When Ca5SrTe6 (C2/m) is calculated with HSE06, the computed minimum direct energy gap is 3.04 eV, the computed E_gap with SO coupling is 2.00 eV and the computed direct gap Eg,dir with spin-orbit coupling included is 2.81 eV.
When ZnGeN2 (P21/c) is calculated with HSE06, the computed minimum direct energy gap is 3.03 eV and the computed E_gap with SO coupling is 3.03 eV. As measured, ZnGeN2 (Pna21) has a band gap of 3.4 eV (photoluminescence) and a band gap of 3.4 eV (direct).
We ran HSE06 on BiGa2S4 (P4/nnc) and found that its computed minimum direct energy gap is 3.44 eV and its computed E_gap with SO coupling is 2.40 eV.
When Ag2KPS4 (I-42m) is calculated with HSE06+D3, the computed minimum direct energy gap is 2.63 eV.
When WRb4S5 (P21/m) is calculated with HSE06, the computed minimum direct energy gap is 1.54 eV and the computed E_gap with SO coupling is 1.40 eV.
We ran vdW-DF3-opt2 on Ge2SbTe2 (R3m) and found that its computed minimum direct energy gap is 0.41 eV.
When CdNa2Rb2P2 (R-3m) is calculated with HSE06, the computed minimum direct energy gap is 1.42 eV and the computed E_gap with SO coupling is 1.40 eV.
We ran r²SCAN+U on FeBaO2 (P42/mmc) and found that its computed minimum direct energy gap is 2.32 eV.
We ran HSE06 on YAg2TlBr6 (R3) and found that its computed minimum direct energy gap is 3.65 eV, its computed E_gap with SO coupling is 3.53 eV and its computed direct gap Eg,dir with spin-orbit coupling included is 3.62 eV.
We ran HSE06 on BiAgFr2 (Cmcm) and found that its computed minimum direct energy gap is 0.96 eV, its computed E_gap with SO coupling is 0.68 eV and its computed direct gap Eg,dir with spin-orbit coupling included is 0.95 eV.
We ran HSE06 on PaCeBa2S6 (P21/c) and found that its computed minimum direct energy gap is 2.93 eV.
We ran r2SCAN on Cd2MgYBaLiSb4 (P21/m) and found that its computed minimum direct energy gap is 0.39 eV.